Calculated properties

Formula & Space group & System & Theory & Remark & Result & experiment \\
\hline
Sc2N (scandium nitride) & No. 166 & - & anisotropic Eliashberg theory in r2SCAN & - & anisotropic Eliashberg T_c (r2SCAN, with any spin-orbit correction) 0.6 K & - \\
In2Ge2ScGaTe6 & No. 5 & - & r2SCAN+rVV10 & - & mean density of states in a window of roughly ±0.4 eV centred on E_F 0.299 states/eV per atom & - \\
ScZrZn2 intermetallic & No. 123 & (110) face, 11.5 Å thick film & HSE06 & - & workfunction 3.92 eV & - \\
HfTiO4 & P21212 & - & r2SCAN shifted to the HSE06 gap & - & long-wavelength refractive index 2.22; high-frequency dielectric constant ε_∞ 4.92; refractive index at 589 nm 2.28; Δn(λ → ∞) 0.086; birefringence at a wavelength of 589 nm 0.103; V_d 25 & HfTiO4 (orthorhombic, Pbcn): refractive index 2.08 (film, at 550 nm, as deposited, XPS Hf:Ti 0.48:0.52) \\
Sc6Ge2SbSe3 & C2/m & - & r2SCAN & - & Sc 3d partial density of states at the Fermi level per eV per Sc atom 0.34; Ge 4s partial density of states at the Fermi level per eV per Ge atom 0.001; Ge 4p partial density of states at the Fermi level per eV per Ge atom 0.071; Sb 5s partial density of states at the Fermi level per eV per Sb atom 0.001; Sb 5p partial density of states at the Fermi level per eV per Sb atom 0.076; Se 4p partial density of states at the Fermi level per eV per Se atom 0.038 & - \\
Sr2ZnSbP & No. 11 & conduction-band electrons & r2SCAN + SOC & The undoped crystal's own electrons and holes change the coefficient by 10 μV/K or more up to 10¹⁸ per cm³ at 600 K and up to 10¹⁹ at 900 K, and the second set's often at heavier doping and lower temperature too. Those values, of which some even have their sign reversed, hang on the gap, and on giving electrons and holes the same relaxation time. r2SCAN usually makes a gap too narrow. HSE06 gives these bands a gap of 0.97 eV & Seebeck coefficient at 600 K and a carrier concentration of 1e+18 cm⁻³ -623 μV K⁻¹; Seebeck coefficient at 600 K and a carrier concentration of 1e+19 cm⁻³ -455 μV K⁻¹; Seebeck coefficient at 600 K and a carrier concentration of 1e+20 cm⁻³ -261 μV K⁻¹; Seebeck coefficient at 600 K and a carrier concentration of 1e+21 cm⁻³ -94 μV K⁻¹ & - \\
CeAg2HgCl8 (cerium silver mercury chloride) & No. 10 & - & HSE06 & - & computed electronic band gap 1.95 eV & - \\
TlNiRhCl6 (thallium nickel rhodium chloride) & No. 162 & - & HSE06 & - & computed electronic band gap 1.24 eV & - \\
FePd9Sb2 (iron palladium antimonide) & No. 123 & - & r2SCAN & - & shortest Fe–Pd distance 2.73 angstrom; nearest-neighbour Pd–Pd distance 2.73 angstrom; shortest Pd–Sb distance 2.80 angstrom & - \\
CsKAuSb (cesium potassium gold antimonide) & No. 40 & - & r2SCAN-L & doubtful & electron band mass 0.60 m_0 & - \\
amorphous Si77Mg23 oxide & - & - & r2SCAN+rVV10 & a learned potential made the glass & electronic dielectric constant 2.20; static relative permittivity 4.45 & - \\
Ti3GeO8 & No. 21 & Ti vacancy defect (Vac_{Ti}), Wyckoff site 4k, x = 0.25, y = 0.25, z = 0.75 & r2SCAN with HSE06 band edges & - & (+1/0) charge transition level above the VBM 1.17 eV; (+1/0) charge transition level below the CBM 2.79 eV; (0/−4) charge transition level above the VBM 1.78 eV; (0/−4) charge transition level below the CBM 2.19 eV & - \\
CsCuGaF6 (cesium copper gallium fluoride) & No. 74 & - & r2SCAN & - & hole effective mass along c 18 m_0; effective hole mass parallel to b 19 m_0 & - \\
Sr3TcO6 (strontium technetium oxide) & No. 14 & - & r2SCAN & - & avg. Bader vol. (Sr) 16.5 Å^3; avg. Bader vol. (Tc) 8.9 Å^3; avg. Bader vol. (O) 14.6 Å^3 & - \\
C4H4ILiO5 & No. 14 & - & r2SCAN+rVV10 & - & C44 7.3 GPa; C55 10.5 GPa; C66 1.6 GPa; C15 -0.3 GPa; C25 4.7 GPa; C35 -20.6 GPa & - \\
LaY2S3 (lanthanum yttrium sulfide) & No. 71 & - & r2SCAN & - & shortest Y–S distance 2.76 angstrom; shortest La–S distance 2.83 angstrom & - \\
CsMnPO3F3 & No. 20 & - & r2SCAN+U & - & density-of-states mass of conduction electrons 6.8 m_0; effective density of states for electrons at room temperature 4.4e+20 per cm³; splitting between the lowest CB and the next like-spin CB 0.33 eV; hole effective mass m_h* 39 m_0; m*_DOS,h 10 m_0; 300 K effective density of valence-band states N_V 8.5e+20 per cm³ & - \\
SrAu2O4 (strontium gold oxide) & No. 88 & Co atom occupying a Sr lattice site (Co_{Sr}), chemical potentials set by the host's decomposition products & r2SCAN with HSE06 band edges & - & formation energy E_f of the defect with charge +1 for a Fermi level at the top of the valence band 2.96 eV; formation energy E_f of the defect with charge 0 for a Fermi level at the top of the valence band 3.81 eV; formation energy E_f of the defect with charge -1 for a Fermi level at the top of the valence band 7.11 eV & - \\
MnSbO2At & No. 11 & - & r2SCAN+rVV10 & - & enthalpy of formation -1.28 eV/atom & - \\
Co3B2 (cobalt boride) & No. 127 & - & r2SCAN & - & net magnetization 0.81 μB per atom & - \\
Ta6PtAg & Pm-3 & - & optB88-vdW & - & enthalpy of formation -0.08 eV/atom & - \\
BiVO4 (010) [C2/c] on a ZnS (110) [F-43m] substrate & - & - & r2SCAN+rVV10 & - & ideal work of separation 0.610 J m-2; smallest cross-interface atomic separation 2.04 angstrom; interface dipole potential -0.317 eV & - \\
YCuS2 (yttrium copper sulfide) & No. 62 & conduction-band electrons & HSE06 + SOC & - & maximum S²σ/τ at room temperature 16 ×10¹⁰ W/(m K² s); maximum S²σ/τ at 600 K 35 ×10¹⁰ W/(m K² s); maximum S²σ/τ at 900 K 58 ×10¹⁰ W/(m K² s) & - \\
YMoN3 & Ama2 & - & r2SCAN & - & computed E_g (nonpolar reference) 1.03 eV & - \\
Ba6Ca7H26 (barium calcium hydride) & No. 2 & NSP calculation & r2SCAN & - & enthalpy of formation -0.61 eV/atom & - \\
α-GaN & - & O atom occupying a N lattice site (O_{N}) & HSE06 & - & total magnetic moment in charge state +1 0 μB & - \\
Fr3Mn2O8 (francium manganese oxide) & No. 166 & - & r2SCAN+U & - & magnetization 0.043 T; degree of spin polarisation at the Fermi energy 100 % & - \\
LaPd2SiH & Cmcm & - & r2SCAN & - & atomic volume 15.9 Å^3/atom & - \\
CaBiO(CO3)F & No. 54 & - & r2SCAN & - & average high-frequency dielectric constant ε_∞ 3.77 & - \\
PdGa & P213 & - & r2SCAN & - & temperature coefficient of resistivity at room temperature 0.35 % per K; specific electrical resistance at 77 K 2.6 micro-ohm cm; ρ_wire (8 nm, 300 K, best of three axes) 34 micro-ohm cm; current-weighted electron mean free path at room temperature 12 nm; Drude scattering time τ at room temperature 15 fs; κ_e (Wiedemann–Franz, 300 K) 50 W/mK & - \\
Sc2TiGaN (scandium titanium gallium nitride) & No. 123 & - & r2SCAN & metallic, and in good metals electrons carry most of the heat & bulk-to-shear modulus ratio 1.43; compressional wave velocity 7.29 km s⁻¹; shear-wave speed c_s 4.39 km s⁻¹; average sound speed v_avg 4.85 km s⁻¹; Debye temperature T_D 576 K; κ_L,min 1.4 W/mK & - \\
MgZn2Ga2 intermetallic & No. 139 & - & r2SCAN & - & compression modulus 70 GPa & - \\